{"compound": "AgGaSe4Sn", "space_group": "I-4", "method": "r²SCAN", "magnetic moment [μB per formula unit]": 0.00}
{"compound": "Tb2Mg3Ni2", "space_group": "Cmmm", "method": "PBE", "remark": "4f moments left out", "magnetic moment [μB per formula unit]": 0.00}